DFT results

compound	symmetry	system	theory	remark	result
Tl2PtS2	No. 55	-	r2SCAN	-	calculated least direct gap 0.86 eV; calculated band gap with spin-orbit coupling 0.00 eV
MgZnSe2	P3m1	-	GW (G0W0 from r2SCAN)	-	calculated band gap 3.33 eV
NaTbO2	No. 141	+1% (001) biaxial strain	r2SCAN	-	magnetic moment 1.50 μB/atom
Cr3Co4Ge2	No. 164	-	LDA	-	density of states within about 0.2 eV of the Fermi level 1.111 states/eV per atom; spin polarisation near the Fermi level 13.10 %; largest spin moment on one atom 2.007 μB
SrAg8Al4 (111) surface	No. 139	-	r2SCAN	-	surface energy 0.99 J/m2
K2CrS3	No. 15	-	r2SCAN+rVV10	-	mean field temperature 202 K; Curie Weiss temperature 202 K; magnon bandwidth 104 meV
SrNi2Te3O8Cl2	No. 14	-	r2SCAN+U+rVV10	-	exfoliation energy 19.6 meV/Å²; exfoliation energy 36 meV/atom; layer ionisation energy 6.90 eV
TaV2Ge6	C222	-	r2SCAN	-	shear modulus 113 GPa; Young's modulus 271 GPa; Poisson ratio 0.20; density 8.82 g/cm³; hydrostatic bulk modulus 149 GPa; universal anisotropy index 0.04
Y3Pd7Ge4	No. 12	-	r2SCAN	-	plasma frequency 2.80 eV; rms Fermi velocity 3.27 ×10⁵ m/s; resistivity times mean free path 22.5 ×10⁻¹⁶ Ω m²; lowest plasma frequency 2.53 eV; highest plasma frequency 3.14 eV; resistivity times mean free path along best axis 17.2 ×10⁻¹⁶ Ω m²
Ge3S2Te	No. 164	-	HSE06	-	calculated smallest direct gap 0.437 eV
GaAl2(PO4)3	C2	-	r2SCAN	-	electronic permittivity 2.41; ionic permittivity 2.41; refractive index 1.55; birefringence 0.015; reflectance below the gap 0.047; electronic polarisability 17.7 Å³ per formula unit
Mg2Zn2STe3	Pmm2	+3% uniaxial strain along [100], other dimensions held	PBEsol	-	lowest optical phonon at the zone centre (negative if imaginary) 46.38 cm⁻¹
CsTaF6	No. 225	-	PBEsol	doubtful	electron effective mass 7.20 m_e
K3Cu2PuCl9	C2/m	-	r2SCAN+U+rVV10	-	sizes of spin moments (with spin-orbit coupling, Cu) 0.17 μB; sizes of spin moments (with spin-orbit coupling, Pu) 4.12 μB; net spin moment (with spin-orbit coupling) 3.87 μB per formula unit
FeZn5	No. 155	-	r2SCAN	not the ground state	density of states within about 0.2 eV of the Fermi level 0.386 states/eV per atom; spin polarisation near the Fermi level -43.79 %; largest spin moment on one atom 2.740 μB
Sr3DyRhO6	No. 167	-	r2SCAN	-	formation energy -2.83 eV/atom
CsCmSiS4	Pnma	-	r2SCAN+rVV10	-	net moment 0.00 μB per formula unit
LaNi2Zn4	No. 136	-	r2SCAN	-	electrons per atom (filled shells, La 5d) 2.8; band centre from the Fermi level (filled shells, La 5d) -2.73 eV; electrons per atom (filled shells, La 4f) 0.3; band centre from the Fermi level (filled shells, La 4f) -1.68 eV; electrons per atom (filled shells, Ni 3d) 9.0; band centre from the Fermi level (filled shells, Ni 3d) -1.78 eV
Co6BSi2	No. 189	neutral cobalt-on-silicon antisite, 27-atom supercell	PBEsol	-	density of states within about 0.4 eV of the Fermi level 1.100 states/eV per atom; spin polarisation near the Fermi level -40.06 %; net spin moment of the cell 16.15 μB; largest spin moment on one atom 1.370 μB
GdSb3O9	No. 11	-	r2SCAN	-	calculated band gap 2.30 eV
pseudowollastonite (CaSiO3)	No. 15	-	DD-r2SCANH	-	calculated band gap 8.64 eV
HfTi5C3	C2/m	-	r2SCAN	-	interband ε2 (0.5 eV) 23; interband ε2 (0.75 eV) 22; interband ε2 (1 eV) 24; interband ε2 (1.25 eV) 20; interband ε2 (1.5 eV) 15; interband ε2 (2 eV) 13
Sb2O3(TeO3)2	No. 14	-	r2SCAN	-	mean Bader basin volume (Sb) 8.7 Å³; mean Bader basin volume (Te) 18.3 Å³; mean Bader basin volume (O) 14.2 Å³
Sn3TeSe3	No. 11	-	r2SCAN+rVV10	-	mean Bader basin volume (Sn) 22.0 Å³; mean Bader basin volume (Te) 34.3 Å³; mean Bader basin volume (Se) 34.9 Å³
Cu2HgSiTe3S	Cm	Al on Si's site, in the growth that favours it most	r2SCAN+rVV10 with HSE06 band edges	-	formation energy with Fermi level at valence band top (charge 0) 0.90 eV; formation energy with Fermi level at valence band top (charge -1) 0.92 eV
Ca4PdAu3	No. 25	-	r2SCAN	-	bulk modulus 53 GPa
Zr2PdGa3	No. 8	-	r2SCAN	-	elastic constant (C46) 4.0 GPa
Ti2AgAl3	No. 166	-	r2SCAN	-	unscreened plasma energy of free electrons 3.28 eV; least unscreened plasma energy over polarisations 3.12 eV; lowest plasmon 16.84 eV; plasmonic quality −ε1/ε2 at 633 nm 0.08; sunlight absorbed by an opaque piece 45 %; daylight through a 10 nm film 27 %
stannite CuZn2InSe4	-	indium-on-zinc antisite	r2SCAN with HSE06 band edges	-	transition level above valence band (+1/0) 1.42 eV; transition level below conduction band (+1/0) 0.01 eV
Sr2MgH6	No. 164	scandium replacing magnesium, at the chemical potentials of the host's decomposition phases	r2SCAN with HSE06 band edges	further charges may be stable	formation energy with Fermi level in mid gap 0.12 eV
La5AgAl2	No. 140	-	r2SCAN	-	density 5.68 g/cm³
Cs2TiW3O12	R3m	-	r2SCAN	-	formation energy -2.56 eV/atom